Simulation summary

Crystal	Symmetry	Theory	Result
Na3LiTh2S6	C2/m	DFT-r2SCAN	closest Th–S contact distance 2.78 Å; closest Li–S contact distance 2.86 Å; closest Na–S contact distance 2.89 Å
CaGe₂MgPd₂	P3̄m1	DFT-r2SCAN	closest Pd–Ge contact distance 2.52 Å; closest Mg–Pd contact distance 2.77 Å; closest Ca–Ge contact distance 3.18 Å
K3CuF7	P4/mbm	DFT-r2SCAN	closest Cu–F contact distance 1.76 Å; closest K–F contact distance 2.62 Å
CrSi₂	I4/mmm	DFT-r2SCAN	dNN(Si–Si) 2.43 Å; closest Cr–Si contact distance 2.48 Å
AuCuTi₄	P4/mmm	DFT-r2SCAN	closest Ti–Cu contact distance 2.69 Å; dNN(Ti–Ti) 2.81 Å; closest Ti–Au contact distance 2.85 Å
GaTi₂Zn	Fm3̄m	DFT-r2SCAN	closest Ti–Ga contact distance 2.71 Å; closest Ti–Zn contact distance 2.71 Å
Ba₂Ge₄Ni₅	C2/m	DFT-r2SCAN	closest Ni–Ge contact distance 2.28 Å; dNN(Ni–Ni) 2.47 Å; closest Ba–Ge contact distance 3.37 Å
CrSbSe	P2₁3	DFT-r2SCAN	closest Cr–Se contact distance 2.60 Å; closest Sb–Se contact distance 2.64 Å
As₂Fr₂Pd	Cmcm	r2SCAN+rVV10	dNN(As–As) 2.40 Å; closest Pd–As contact distance 2.51 Å; closest Fr–Pd contact distance 3.55 Å; closest Fr–As contact distance 3.73 Å
Pt2GaSn	Pnma	DFT-r2SCAN	closest Pt–Ga contact distance 2.59 Å; closest Pt–Sn contact distance 2.72 Å
Rh3Zn2Al	Cmmm	DFT-r2SCAN	closest Rh–Al contact distance 2.56 Å; closest Rh–Zn contact distance 2.57 Å
MnNi₁₄W	P4/mmm	DFT-r2SCAN	dNN(Ni–Ni) 2.46 Å; closest Mn–Ni contact distance 2.50 Å; closest W–Ni contact distance 2.50 Å